Calculated properties

r²SCAN run on GaRuMoLi (F-43m, cubic), at 300 K (remark: metallic, and in good metals electrons carry most of the heat; the lattice part leaves out scattering by electrons, so may be too high) finished: lattice thermal conductivity = 24 W/(m K), isotopically pure lattice thermal conductivity = 27 W/(m K), lattice thermal conductivity in 100 nm grains = 15 W/(m K), lattice thermal diffusivity = 8.9 mm²/s, isochoric heat capacity = 2.68 MJ/(m³ K), heat capacity weighted anharmonic linewidth percent of frequency = 0.38
PBEsol run on Ge6S3SeTe2 (Pm, monoclinic), neutral vacancy on the Ge sublattice (VGe) (site 5 of 6), 24-atom cell, from the pure elements finished: formation energy = 0.40 eV
MACE-MPA-0 (machine-learned potential) run on Ag2ZnPbTe4 (I-42m), at 3 GPa finished: lowest optical phonon at the zone centre (negative if imaginary) = 16.03 cm⁻¹
HSE06+SOC run on SnMgAg2Se4 (I-42m, tetragonal) finished: undoped Seebeck coefficient (a, 600 K) = -550 μV/K, undoped Seebeck coefficient (a, 900 K) = -355 μV/K, undoped Seebeck coefficient (c, 600 K) = -579 μV/K, undoped Seebeck coefficient (c, 900 K) = -402 μV/K